- AsGeRh2 (space group Pmc21): r2SCAN CIELAB lightness L* 77, redness (a*) -2, yellowness (b*) 4, C*_ab 4
- CdIn (space group Pm-3m): PBEsol E_form 0.07 eV atom⁻¹
- AsMnO8Y2 (space group I-4m2): r²SCAN with spin–orbit coupling Mn orbital magnetic moment (spin quantization axis along b) -0.021 μB
- Fe4Sn12Sr3Th (space group Pm-3n), double counting: fixed, bands: pbesol, kelvin: 600: PBEsol+DMFT at 600 K with a fixed double counting smaller of the magnetic-ion shares of the valence and conduction band edge states in DMFT, taken as 0 when no gap exists or a wide band sets it 0.00 %
- beta-BaZn2As2 (space group I4/mmm): r²SCAN with spin–orbit coupling (remark: The undoped crystal's own electrons and holes change the coefficient by 10 μV/K or more up to 10¹⁹ per cm³ at 300 K, up to 10²⁰ at 600 K and up to 10²⁰ at 900 K, and the second set's often at heavier doping and lower temperature too. Those values, of which some even have their sign reversed, hang on the overlap, and on giving electrons and holes the same relaxation time. r2SCAN can close a real gap. HSE06 gives these bands a gap of 0.27 eV) undoped conductivity σ divided by scattering time τ at 300 K 1.0 ×10¹⁸ per Ω m s, undoped conductivity σ divided by scattering time τ at 600 K 2.5 ×10¹⁸ per Ω m s, undoped conductivity σ divided by scattering time τ at 900 K 4.5 ×10¹⁸ per Ω m s
- NiPd2 (space group I4/mmm): r2SCAN magnetisation μ_0M 0.46 T, Fermi-level spin polarization -73 %
- Ga3Ta5 (space group I4/mcm), -0.8% biaxial strain parallel to (110): PBEsol density of states within about 0.4 eV of the Fermi energy 0.584 states/eV per atom, E(ε) − E(0) 2.665 meV atom⁻¹, mean in-plane stress (negative in compression) -3.211 GPa
- As2Ga4NP (space group P-4m2): SCAN volume 18.8 Å^3/atom
- C3Mo2Sc2 (space group C2/m), (001) slab, 15.5 Å slab: LDA (remark: doubtful: it includes the strain energy of another functional's geometry) γ_surf 2.44 J m-2
- Ir5Sb5Ta4 (space group I-4): r2SCAN mean LO phonon frequency ω_LO 27 meV
- C16H20Br4CdN6O8 (space group P-1): HSE06 calculated smallest direct band-gap energy E_g,dir 4.84 eV, calculated E_gap with SO coupling 4.82 eV
- FrBiN2 (space group Fd-3m), on the lattice of FrNbN2: HSE06 calculated band-gap energy 0.24 eV
- HfTaTe4 (space group P2/m): r²SCAN+rVV10 tellurium 5p band centre (filled states only, Fermi level at zero) -3.16 eV
- silver indium tungstate (space group C2/c): r2SCAN W-site V_zz 22.5 ×10²¹ V/m², (V_xx − V_yy)/V_zz at the W site 0.38
- CoFe4Ni2 (space group Fmm2), +1% biaxial strain parallel to (001): PBEsol volume 11.0 Å^3/atom
- GaSiTi (space group Cmcm), at 9 GPa: r2SCAN lowest ω_opt(Γ) (< 0 if imaginary) 124.7 cm⁻¹
- Cl7Dy2K (space group P21/c), temp. 300 K: r²SCAN+rVV10 percentage ratio of third-order to harmonic forces under classical thermal sampling 20, percent 4-phonon contribution to τ⁻¹ of heat-carrying phonons 26, tunnelling contribution as a percentage of thermal conductivity 51
- As2Ba2OZn2 (space group P63/mmc): r2SCAN electron DOS effective mass 0.099 m_0, effective density of states in the conduction band at 300 K 7.8e+17 cm⁻³, energy separation to the next conduction band 0.21 eV, m_h* 0.47 m_0, hole DOS mass m_dh 0.78 m_0, effective density of states for holes at T = 300 K 1.7e+19 cm⁻³
- Ac3Al2O9Ti (space group C2/m): r²SCAN+U electron effective mass 1.90 m_0
- BCu2S3 (space group Cc), (010) slab, BS2 termination above Cu: r2SCAN displacement of surface boron atoms away from the middle of the slab -0.47 Å
- Al3BaGe (space group I4mm): r2SCAN barium 5p occupation number per atom 5.9, barium 5p band centre (filled states only, Fermi level at zero) -13.99 eV, aluminum 3p occupation number per atom 2.2, aluminum 3p band centre (filled states only, Fermi level at zero) -3.60 eV, germanium 4s occupation number per atom 1.4, germanium 4s band centre (filled states only, Fermi level at zero) -9.05 eV
- Al6Ga12Mg (space group R-3): r2SCAN bulk modulus 66 GPa
- Lu2O9Zr3 (space group P-1): r2SCAN mass per unit volume 7.41 g cm⁻³, energy relative to competing phases 32 meV atom⁻¹, cohesive energy (E_coh) 7.40 eV atom⁻¹
- CaGeIr2Si (space group I4mm), biaxially strained by +2% in the (100) plane, cell otherwise fixed: HSE06 lowest ω_opt(Γ) (< 0 if imaginary) 121.2 cm⁻¹